Calculated properties

r²SCAN gives BaSr4Ca8 (space group C2/m) an elastic stiffness constant C44 of 11.2 GPa, an elastic stiffness constant C55 of 6.1 GPa, an elastic stiffness constant C66 of 12.1 GPa, an elastic stiffness constant C15 of 5.0 GPa, an elastic stiffness constant C25 of -0.4 GPa and an elastic stiffness constant C35 of -4.2 GPa.
r2SCAN+rVV10 gives a random substitutional alloy of AgInSe0.5Te1.5 (space group #122) a mixing energy per atom (ΔE_mix) of 6.6 meV per atom, a mixing enthalpy interaction parameter of 0.070 eV per shared site, a mass density of 5.91 g/cc and a relative volume of mixing ΔV_mix/V_Vegard of -0.1 %.
r2SCAN+D3(BJ)-ATM gives a (100)-oriented surface of orthorhombic cadmium metastannate (thickness t = 5.6 Å) a CBM depth below vacuum of 4.90 eV.
r2SCAN+rVV10 predicts that C12H9Cl3INO (space group #2) has a hole effective mass at 5° from the a axis of 6.3 m₀ and a hole effective mass along a direction 16° from [011] of 32 m₀.
r2SCAN+rVV10 gives a-In-Zn-O (cation ratio In:Zn = 66:34) (remark: a learned potential made the glass) a ρ of 6.46 g/cc.
r²SCAN predicts that Ga2Mn5V (space group #139) has a real permittivity ε′ at 633 nm of -0.55 and an optical dielectric constant (imaginary part, 633 nm) of 22.
r2SCAN+rVV10 predicts that C3H3CuN2 (space group P21/c) has an elastic stiffness constant C11 of 44.3 GPa, an elastic stiffness constant C12 of 16.2 GPa, an elastic stiffness constant C13 of 13.5 GPa, an elastic stiffness constant C22 of 21.4 GPa, an elastic stiffness constant C23 of 11.2 GPa and an elastic stiffness constant C33 of 14.0 GPa.
r²SCAN gives Sn2Pd2Ba3 (space group #57) a per-atom electron population of the occupied Ba(5p) states of 6.0, a band center ε_5p − E_F of occupied Ba states of -13.89 eV, a per-atom electron population of the occupied Pd(4d) states of 9.5, a band center ε_4d − E_F of occupied Pd states of -2.75 eV, a per-atom electron population of the occupied Sn(5s) states of 1.6 and a band center ε_5s − E_F of occupied Sn states of -7.01 eV.
r²SCAN predicts that RhLi4SiO6 (space group #5) has a net magnetization of 0.08 Bohr magnetons per atom.
r²SCAN predicts that a Hg-on-In substitution (HgIn) (6-fold site) in brownmillerite-type In2Sr2O5 (1-in-8 replacement) has a maximum site-projected spin moment of 0.231 μ_B.
r2SCAN+rVV10 gives AgBa2N (space group #160) a bulk modulus of 35 GPa.
HSE06 predicts that silicon difluoride (space group #63) has a calculated minimum direct band gap of 3.06 eV, a mass density of 1.88 g/cc and a formation energy with respect to competing phases of 201 meV per atom.
TM predicts that Ni2SrF6 (space group #12) has a V/N of 13.8 Å3/atom.
r²SCAN predicts that VRu4Si3 (space group P4/mmm) has a V-3d N(E_F) per eV per V atom of 0.71, a Ru-4d N(E_F) per eV per Ru atom of 0.087 and a Si-3p N(E_F) per eV per Si atom of 0.029.
r²SCAN predicts that ZnCu7Si2 (space group #139) has a real permittivity ε′ at 633 nm of -19 and an optical dielectric constant (imaginary part, 633 nm) of 8.0.
TM predicts that Hf2Sc2O7 (space group #12) (remark: doubtful: it includes the strain energy of another functional's geometry) has a formation energy of -3.45 eV per atom.
r²SCAN predicts that NbIrAuZn (space group P4mm) has an average volume of niobium atoms by Bader partitioning of 13.3 Å3, an average volume of iridium atoms by Bader partitioning of 18.5 Å3, an average volume of gold atoms by Bader partitioning of 19.9 Å3 and an average volume of zinc atoms by Bader partitioning of 10.8 Å3.
r²SCAN predicts that Hf2CP (space group #166) has a plasma frequency of 5.33 eV, a r.m.s. Fermi speed of 7.54 ×10⁵ m/s, a ρ_0 × λ of 13.3 ×10⁻¹⁶ Ω m², an ω_p,min of 3.73 eV, a maximum plasma frequency of 5.98 eV and a ρ_0λ along the best axis of 10.6 ×10⁻¹⁶ Ω m².
r2SCAN with HSE06 band edges gives a Pb-on-Bi substitution (PbBi) in α-dibismuth trimolybdenum dodecaoxide (site multiplicity 4, Wyckoff letter e, coordinates 0.09 0.13 0.42) (remark: further charges may be stable) a ZPL of the conduction-band-to-defect transition (initial charge state 0) of 2.83 eV, a lattice relaxation energy for electron capture by the 0 charge state of 0.55 eV, a mean phonon energy of the q → q − 1 electron-capture transition with q = 0 of 70 meV, a lower bound on the Huang–Rhys factor S for electron capture in charge state 0 of 8.0, a classical electron capture barrier for charge state 0 of 2.33 eV and a vertical emission energy for radiative electron capture by the 0 state of 2.27 eV.
HSE06 gives CrScS3 (space group #182) a calculated minimum direct band gap of 1.98 eV.
HSE06 gives Se in place of Ge at the interface of NiGe(101) on Ge(111) (1.79×10¹⁴ per cm²) (remark: a coarse k-mesh; an idealized interface; the same calculation in r2SCAN failed its lab check) a Schottky barrier height change for electrons relative to the clean interface of -0.09 eV.
r2SCAN with HSE06 band edges gives Ge vacancy in Zn2GeSiN4 (space group I-4) (remark: further charges may be stable) a transition level ε(4+/3+) measured from the VBM of 0.69 eV, a transition level ε(4+/3+) measured down from the CBM of 3.32 eV, a transition level ε(3+/2+) measured from the VBM of 1.00 eV and a transition level ε(3+/2+) measured down from the CBM of 3.01 eV.
r²SCAN predicts that Cd4Pt (space group #229) (without spin polarization) has a calculated energy gap of 0.00 eV.
r2SCANh gives Zn16Se15I (space group #8) a V/N of 23.6 Å3/atom.